First-principles data

| formula | symmetry | method | result |
|---|---|---|---|
| MgHgGe2P4 | I-4 | HSE06 hybrid DFT | volume of the unit cell 354.4 Å³; number of formula units Z 2 |
| Ce6Si4S17 | P-1 | r2SCAN meta-GGA | cell volume 1287 Å³; number of formula units Z 2; volume per atom 23.84 Å³ |
| Ti6IrPd | I4/mmm | MS-B86bl | cell volume 257.4 Å³; number of formula units Z 2; volume per atom 16.09 Å³ |
| Bi3S4 | R-3m | r2SCAN+rVV10 | unit cell volume (hexagonal axes) 549.8 Å³; number of atoms in the cell 21 |
| Mg6CdZnO8 | P4/mmm | DFT (PBE) | unit cell volume 165.3 Å³; number of formula units Z 1 |
| BiSb3Te6 | C2 | PET-OMat-S (machine-learned potential) | unit-cell volume 670.8 Å³; number of atoms in the cell 20 |
| Hf2ZrTiO8 | I-42m | PET-OMat-S (machine-learned potential) | cell volume (24 atoms) 267.7 Å³ |
| BaTeO3 | P21/m | HSE06 hybrid DFT | cell volume 188.7 Å³; number of formula units Z 2; volume per atom 18.87 Å³ |
| Lu2Ni12Si5 | R-3m | r2SCAN meta-GGA | unit-cell volume (hexagonal axes, Z = 3) 697.1 Å³; volume per atom 12.23 Å³ |
| Cs2MnTe2 | Ibam | DFT (PBEsol) | conventional cell volume 840.2 Å³; number of atoms in the cell 20; volume per atom 42.01 Å³ |
| VIrSi | F-43m | rSCAN | conventional cell volume 186.8 Å³; number of atoms in the cell 12; volume per atom 15.56 Å³ |
| 211 MAX phase Nb2AlC | - | BLYP | unit cell volume 122.7 Å³; number of formula units Z 2; volume per atom 15.33 Å³ |
| In3P2As | I-4m2 | DFT (PBE) | volume of the conventional unit cell 332.4 Å³; number of atoms in the cell 12 |
| WReB4 | P-6m2 | r2SCAN meta-GGA | conventional cell volume (6 atoms) 55.74 Å³; volume per atom 9.290 Å³ |
| MgSn3 | I4/mmm | rev-vdW-DF2 | conventional cell volume 206.8 Å³; number of formula units Z 2 |
| La3FeRu2Co6 | C2/m | r2SCAN meta-GGA | volume of the conventional unit cell (Z = 2) 452.2 Å³; volume per atom 18.84 Å³ |